DFT results

When PbSiO3 (R3m) is calculated with DFT-r2SCAN, the density is 5.23 g/cm³, the energy above competing phases is 114 meV/atom and the cohesive energy is 5.46 eV/atom. When PbSiO3 (monoclinic, P2/c) is measured, the density is 6.49 g/cm³ (293 K).

When Si2N (P4_2/mnm) is calculated with DFT-r2SCAN, the density is 1.749 g/cm³, the mean distance to the nearest neighbour is 1.620 Å, the lattice constant a is 6.784 Å, the lattice constant c is 2.895 Å and the mean distance from the Si site to its 3 nearest neighbours is 2.470 Å.

We ran DFT-r2SCAN on CsAgBr3 (Pm-3m) and found that its density is 5.02 g/cm³, its cohesive energy is 2.61 eV/atom and its states at Fermi level is 0.28 per eV per atom.

When sodium periodate (P3_121) is calculated with DFT-PBE, the density is 2.52 g/cm³, the energy above competing phases is 148 meV/atom and the cohesive energy is 3.06 eV/atom. Experimentally, NaIO4 (tetragonal, I41/a) has a density of 4174 kg/m³ (298 K).

When C11b Cr2Al (I4/mmm) (spin polarization neglected) is calculated with DFT-r2SCAN, the density is 5.87 g/cm³, the cohesive energy is 3.49 eV/atom and the states at Fermi level is 0.86 per eV per atom. Experimentally, Cr2Al (I4/mmm) has a density of 5.633 g/cm³ (X-ray).

When FeICl2 (C2) is calculated with DFT-PBE, the density is 2.50 g/cm³, the energy above competing phases is -28 meV/atom and the cohesive energy is 2.87 eV/atom.

We ran DFT-PBE on SnB6 (Pm-3m) (no spin) and found that its density is 4.11 g/cm³ and its cohesive energy is 5.64 eV/atom.

We ran r2SCAN+rVV10 on KBeP (C2/m) and found that its density is 1.97 g/cm³, its energy above competing phases is -96 meV/atom and its cohesive energy is 3.37 eV/atom.